Simulation summary

Calculations on melt-quenched amorphous Si0.5B0.25Li0.25Ox with r²SCAN+rVV10 (remark: a learned potential made the glass) yield a mean Born charge (B) of 2.17 e, a mean Born charge (Li) of 1.06 e, a mean Born charge (O) of -1.60 e and a mean Born charge (Si) of 3.19 e.
Calculations on pyromorphite (Pb5(PO4)3Cl) with HSE06 yield an energy of formation of -1.9 eV/atom.
Calculations on Li on Al's site next to Li on Al's site in wurtzite AlN (P63mc) with r²SCAN (remark: the host may rearrange around Li_Al–Li_Al(0); Li_Al–Li_Al can rearrange into a lower defect) yield a transition level above valence band (0/-1) of 0.60 eV.
Calculations on tetragonal Sr2Pb3 (#127) with r²SCAN yield an interband ε2 (3 eV) of 12 and an interband ε2 (5 eV) of 5.4.
Calculations on triclinic GdWO4Br (#2) with r²SCAN yield a hole mass (along a) of 0.40 m_e.
Calculations on an oxygen vacancy in orthorhombic CaSnO3 (#62) (site 8d at 0.2 0.55 0.7) with DD-RSH-CAM yield a transition level above valence band (+2/+1) of 3.94 eV, a transition level below conduction band (+2/+1) of 1.55 eV, a transition level above valence band (+1/0) of 4.06 eV and a transition level below conduction band (+1/0) of 1.43 eV.
Calculations on RaPt2S4 (P21/m) with r²SCAN yield an electron density of states mass of 2.2 m_e, an effective density of conduction states at 300 K of 8.4e+19 per cm³, a distance to the next conduction band of 0.40 eV, a hole mass of 1.8 m_e, a hole density of states mass of 3.1 m_e and an effective density of valence states at 300 K of 1.4e+20 per cm³.
Calculations on monoclinic Li2Ta3N5 (#12) with r²SCAN yield a theoretical band gap of 0.0 eV.
With r²SCAN with HSE06 band edges, we obtain for tin-site aluminum in γ-Sn3N4 (site 16d at 0.5 0.5 0.5) (remark: further charges may be stable) a transition level above valence band (0/-1) of 0.27 eV and a transition level below conduction band (0/-1) of 1.37 eV.
Calculations on Fe13Cu2Si4 (R-3m) with r²SCAN yield a net moment of 1.6 μB/atom.
With r²SCAN, we obtain for the B2 NiAl (110) surface (#221) (top layer NiAl, then NiAl) a surface energy of 1.8 J/m2.
With HSE06, we obtain for tetragonal Cs2PtF4Cl2 (#139) (-2% uniaxial strain along [001]) a theoretical band gap of 3.5 eV.